Calculated properties

When Ga3Sc2LaN6 [P3m1, #156] is calculated with PET-MAD-S 1.6 (machine-learned potential), the unit cell volume (12 atoms) is 135.4 Å³.
When Sn6Se4S [C2, #5] is calculated with r2SCAN meta-GGA, the unit-cell volume is 594.6 Å³ and the number of atoms in the cell is 22.
We ran AM05 on Heusler Pd2ZrAl [Fm-3m] and found that its unit cell volume is 259.8 Å³, its number of atoms in the cell is 16 and its volume per atom is 16.24 Å³.
We ran r2SCAN meta-GGA on HfTiVN4 [Cmc21] and found that its cell volume V is 279.9 Å³, its number of formula units Z is 4 and its volume per atom is 9.995 Å³.
When TiMoWC3 [P-6, #174] is calculated with HSE06 hybrid DFT, the conventional cell volume (6 atoms) is 61.82 Å³.
We ran r2SCANh on ScGdS3 [Pnma, #62] and found that its unit cell volume is 431.0 Å³ and its number of formula units Z is 4.
When AlBe2Co3 [P-3m1, #164] is calculated with r2SCAN meta-GGA, the cell volume (Z = 1) is 57.12 Å³ and the volume per atom is 9.520 Å³.
When ScMg6LiO8 [Fm-3m, #225] is calculated with r2SCAN meta-GGA, the conventional cell volume (64 atoms) is 607.4 Å³.
We ran BEEF-vdW on Fe2S3 [R-3, #148] and found that its unit cell volume (hexagonal axes) is 443.6 Å³ and its number of atoms in the cell is 30.
We ran r2SCAN meta-GGA on In2CoMg [Cmcm, #63] and found that its conventional cell volume is 305.4 Å³ and its number of atoms in the cell is 16.
We ran r2SCAN meta-GGA on Ra3Pd2AgHg3 [P-62m] and found that its cell volume V (Z = 1) is 268.0 Å³.
We ran HSE06 hybrid DFT on Pt4CrV [Pmmm, #47] (remark: doubtful: the cells may be in different spin or electronic states, so their differences needn't come from the stated change) and found that its unit-cell volume is 88.79 Å³ and its number of atoms in the cell is 6.
We ran HSE06 hybrid DFT on Al2Ge2O7 [C2/c, #15] and found that its unit cell volume is 507.3 Å³, its number of atoms in the cell is 44 and its volume per atom is 11.53 Å³.
When Ir6Cd3Al2Ga [Cmmm] is calculated with PET-OMat-S (machine-learned potential), the cell volume (24 atoms) is 371.8 Å³ and the volume per atom is 15.49 Å³.
When GaAl2Ag3S6 [P31m, #157] is calculated with r2SCAN meta-GGA, the volume of the conventional unit cell (Z = 1) is 222.4 Å³.
When C12H14CuN4O4 [Fdd2, #43] is calculated with r2SCAN+rVV10, the volume of the unit cell (280 atoms) is 2626 Å³.
We ran DFT (PBEsol) on Sb4GaP4As [Imm2, #44] and found that its cell volume is 517.8 Å³ and its number of formula units Z is 2.
When MgSiO3 [Pbca] is calculated with r2SCAN meta-GGA, the unit cell volume is 832.0 Å³ and the number of atoms in the cell is 80.
We ran HSE06 hybrid DFT on AuRbF6 [R-3, #148] and found that its unit cell volume (hexagonal axes) is 407.9 Å³ and its number of formula units Z is 3.
When SnAl2ZnAs4 [I-42m, #121] is calculated with PET-OMAD-S (machine-learned potential), the conventional cell volume (16 atoms) is 383.2 Å³.
When Al6Pd2Ni2Ca [Amm2, #38] is calculated with DFT (PBEsol), the unit-cell volume is 341.7 Å³, the number of atoms in the cell is 22 and the volume per atom is 15.53 Å³.
When CuAc2CsSeS3 [R3m, #160] is calculated with r2SCAN meta-GGA, the cell volume (hexagonal axes, Z = 3) is 736.6 Å³.
When GaScYN3 [I4mm, #107] is calculated with PET-OMAD-S (machine-learned potential), the conventional cell volume is 144.0 Å³ and the number of atoms in the cell is 12.
We ran r2SCAN meta-GGA on Be8MoSi7As12P4 [P1, #1] and found that its volume of the conventional unit cell is 594.6 Å³ and its number of atoms in the cell is 32.
We ran r2SCAN+rVV10 on Ba4O3Cl2 [P-62m, #189] and found that its unit-cell volume (Z = 1) is 211.3 Å³ and its volume per atom is 23.48 Å³.
When Ga2Bi2STe5 [R3m, #160] is calculated with rVV10, the unit cell volume (hexagonal axes) is 923.2 Å³ and the number of formula units Z is 3.
We ran r2SCAN meta-GGA on WAl [P4/nmm] and found that its volume of the conventional unit cell (Z = 2) is 61.38 Å³.
When BaSbBr [P2_1/m, #11] is calculated with r2SCAN+rVV10, the cell volume is 202.8 Å³ and the number of atoms in the cell is 6.
When Al2Ga4P3As3 [Cm, #8] is calculated with MACE-MPA-0 (machine-learned potential), the unit-cell volume is 535.1 Å³ and the number of formula units Z is 2.
When Rb2U3O14Te2 [P-1, #2] is calculated with r2SCAN meta-GGA, the cell volume V (21 atoms) is 380.3 Å³ and the volume per atom is 18.11 Å³.
When CoNaRb2H6 [P-3m1, #164] is calculated with AM05, the unit-cell volume is 169.8 Å³ and the number of atoms in the cell is 10.
When PdHfTe4 [P2/m, #10] is calculated with rev-vdW-DF2, the unit cell volume (Z = 1) is 175.4 Å³ and the volume per atom is 29.24 Å³.